Computed values

* B13O2 (R-3m): MACE-MPA-0 (machine-learned potential) (remark: doubtful: it relaxed to a cell whose proportions differ from the given one's by over 8%) unit-cell volume (hexagonal axes, Z = 3) 329.2 Å³
* tetragonal Rh<sub>2</sub>ZnIn<sub>2</sub> (No. 127): SevenNet-l3i5 (machine-learned potential) unit-cell volume 178.5 Å³, number of formula units Z 2
* Na2PbPBr (Cmmm, No. 65): PET-OMAD-S (machine-learned potential) unit-cell volume (10 atoms) 283.0 Å³, volume per atom 28.30 Å³
* monoclinic RbTlCu<sub>4</sub>Cl<sub>4</sub>I<sub>2</sub> (No. 6): PET-MAD-S 1.6 (machine-learned potential) unit-cell volume (12 atoms) 319.4 Å³, volume per atom 26.62 Å³
* cubic calcium nitride (Ca<sub>3</sub>N<sub>2</sub>) (No. 206): r2SCAN unit-cell volume (Z = 16) 1482 Å³
* cubic zirconium(IV) nitride (Zr<sub>3</sub>N<sub>4</sub>) (No. 227): PBEsol unit-cell volume (Z = 8) 749.5 Å³
* hexagonal La<sub>5</sub>Ge<sub>3</sub>N (No. 193): r2SCAN+rVV10 unit-cell volume 473.6 Å³, number of atoms in the cell 18
* tetragonal YbSnWO<sub>6</sub> (No. 99): LDA unit-cell volume (Z = 1) 117.5 Å³
* LuRuGe (Pnma): r2SCAN unit-cell volume 213.6 Å³, number of atoms in the cell 12
* PtSe2 (C2/m): HSE06+D3 unit-cell volume (12 atoms) 260.2 Å³, volume per atom 21.68 Å³
* C15 PrFe<sub>2</sub> (No. 227): r2SCAN unit-cell volume 428.2 Å³, number of formula units Z 8
* orthorhombic Sc<sub>2</sub>AuAg (No. 51): PET-OMAD-S (machine-learned potential) unit-cell volume 156.0 Å³, number of formula units Z 2, volume per atom 19.50 Å³